{"compound": "hexagonal CaIn2P2(10-10)/cubic SrTiO3(110) interface", "method": "r²SCAN+rVV10 with HSE06 band edges", "valence offset (film less substrate) [eV]": 3.51, "conduction offset (film less substrate) [eV]": 1.31}